DFT results

When C2/m Ga₂O₃(100)/C2/c CaGa₄O₇(100) is calculated with r2SCAN+rVV10, the W_sep is 1.42 J/m², the minimum interfacial distance is 1.92 Å and the dipole potential step across the interface is -0.85 eV. When TbMnSb2 in P4/nmm is calculated with PET-OMat-S (machine-learned potential), the volume per atom is 24.0 Å3/atom. When the (112) surface of Cr₂VC in #63 (spin-restricted) is calculated with r²SCAN, the E_surf is 3.32 J/m². When YLa₃As₄ in #65 is calculated with r2SCAN+rVV10, the CIELAB lightness is 64, the color coordinate a* is 3, the CIELAB b* is -1 and the colour coordinate C* (CIELAB) is 3. When Cd₂Si₂As₃P in #5 is calculated with r2SCAN + SOC, the intrinsic Seebeck coefficient along the direction of highest electrical conductivity at 900 K is -240 μV K⁻¹, the S (undoped, second-best conducting axis, 900 K) is -357 μV K⁻¹ and the intrinsic Seebeck coefficient along the least conductive principal axis at 900 K is -287 μV K⁻¹. When a-Si₀.₇₅Al₀.₁₅Zr₀.₁O₁.₉₂₅ is calculated with r2SCAN with HSE06's shift (remark: a learned potential made the glass), the calculated optical band gap Eg from the Tauc plot is 5.900 eV and the refractive index at 633 nm is 1.561. We ran r2SCAN with HSE06 band edges on the point defect Alᵢ in β-trisilicon tetranitride in #176 (at the chemical potential limit most favorable to the defect) (remark: further charges may be stable) and found that its formation energy (charge +3, Fermi level at VBM) is -0.76 eV and its formation energy (charge +2, Fermi level at VBM) is 0.82 eV. We ran PBEsol on WMoZr₂Ge₄Si₄ in #21 (remark: without LO-TO splitting) and found that its ω_max(Γ) is 400 cm^-1. We ran PBEsol on NbScGe in #129 and found that its volume per atom is 18.5 Å3/atom. When AgGa5Se8 in P-42m is calculated with r2SCAN+rVV10, the u_rms,∥c(Ag, 298 K) is 0.144 Å, the square root of the mean-square displacement (MSD) of Ag along an axis normal to c at 298 K is 0.168 Å, the u_rms,∥c(Ga, 298 K) is 0.112 Å, the square root of the mean-square displacement (MSD) of Ga along an axis normal to c at 298 K is 0.104 Å, the u_rms,∥c(Se, 298 K) is 0.106 Å and the square root of the mean-square displacement (MSD) of Se along an axis normal to c at 298 K is 0.108 Å. We ran r²SCAN on RuLaF₆ in #225 and found that its m*_DOS (electrons) is 23 m₀, its effective conduction band density of states (300 K) is 2.8e+21 cm^-3, its spacing of the two lowest conduction bands in the spin channel of the CBM is 1.33 eV, its valence-band hole effective mass is 12 m₀, its mh* (DOS) is 11 m₀ and its effective density of states in the valence band at room temperature is 9.1e+20 cm^-3. We ran r²SCAN on iron disilicide in #64 and found that its Fröhlich polaron constant α of conduction electrons is 0.817, its binding energy of the electron polaron is 47 meV, its polaronic electron mass is 4.3 m₀, its Fröhlich α (holes) is 0.180, its Eb (hole polaron) is 10 meV and its polaron effective mass mp* (holes) is 0.29 m₀.